Simulation summary

According to DFT (r2SCAN), Ca2Pd4Al3 (space group Cmce) has a C_abs/V of a small sphere in water (400–700 nm) of 27 μm²/μm³ and a C_abs/V of a small sphere in water (700–1350 nm) of 4.7 μm²/μm³.
According to MACE-MPA-0 (machine-learned potential), LiCo2Si (space group Fm-3m) has a ΔEf of -0.39 eV per atom.
According to hybrid DFT (HSE06), C23H14O3 (space group P-1) has a calculated minimum vertical gap between the valence and conduction bands of 3.26 eV and a calculated band gap in the presence of spin-orbit coupling of 3.22 eV.
According to r²SCAN+U+rVV10, Mn3PtO8 (space group R-3m) has a shear modulus of 50.6 GPa, a modulus of elasticity in tension of 125 GPa, a lateral contraction ratio ν of 0.24, a theoretical density of 6.24 g/cm3, a B of 48.6 GPa and a universal elastic anisotropy index of 9.6.
At the PBEsol+D3(BJ) level, InAlCl6 (space group C2) shows a CBM effective mass of 0.71 m_e.
According to DFT (r2SCAN), SrBiO2(NO3) (space group Cm) has a Raman shift of the strongest line of 57 cm⁻¹, a percentage of the total Raman spectral area in the strongest line of 17, a Raman efficiency (strongest line) of 250 ×10⁻⁹ per cm per sr, a total Raman efficiency S_tot of 1500 ×10⁻⁹ per cm per sr and an isotropic average of the electronic dielectric tensor of 3.43.
At the r²SCAN+rVV10 level, Cs2SnGeI6 (space group Fm-3m) shows a splitting of the top two valence bands of 1.69 eV.
According to hybrid DFT (HSE06), TlSn2Br5 (space group Pna21) has a hole density-of-states effective mass (HSE06) of 1.82 m_e, a Nv*K* for holes (HSE06) of 1.1, a HSE06 hole effective mass along the lightest direction of 0.94 m_e, a maximum effective mass of holes over all directions with the HSE06 hybrid functional of 3.19 m_e, a minimum vertical separation between the two highest valence bands near the VBM (HSE06) of 0.13 eV and an assured p-type complexity factor at the HSE06 level of 1.1.
According to r²SCAN+rVV10, BiSnBS4 (space group P21) has a first-order pressure coefficient of the electronic gap of -161 meV/GPa, a calculated dE_g/d ln V of 3.56 eV, a calculated change in the smallest direct energy gap per unit volumetric strain of 3.52 eV and a B of 22.0 GPa.
At the hybrid DFT (HSE06) level, Cu2ZnSiSe2S2 (space group C2) shows a calculated minimum vertical gap between the valence and conduction bands of 2.06 eV.
According to DFT-PBEsol, Mg2Zn2SeTe3 (space group P-4m2) (+2.25% shear strain between [100] and [001]) (remark: without LO-TO splitting) has a highest Γ-point phonon frequency of 308 cm⁻¹.
At the MS-B86bl level, CsScSSe (space group R3m) shows a ΔEf of -1.63 eV per atom.
At the r²SCAN with HSE06 band edges level, a Se-on-Ge antisite (Se_{Ge}) in Ag2BeGeSe4 (space group I-4) (in the growth that favours it most) (remark: further charges may be stable) shows an E_f(q = 0, EF = E_VBM) of 1.58 eV, an E_f(q = -1, EF = E_VBM) of 2.85 eV and an E_f(q = -2, EF = E_VBM) of 4.40 eV.
According to DFT (r2SCAN), Mn21Ru2C6 (space group Fm-3m) has a total magnetic moment per atom of 0.00 Bohr magnetons per atom.
According to DFT-PBEsol, AgMg2AlSe4 (space group I-42m) (remark: doubtful) has a harmonic mean of the directional hole effective masses of 0.544 m_e.
At the DFT (r2SCAN) level, Ti2Fe3Zn (space group P63/mmc) shows a ρ × λ (worst axis) of 16.8 ×10⁻¹⁶ Ω m² and a spin polarisation of the current of 25 %.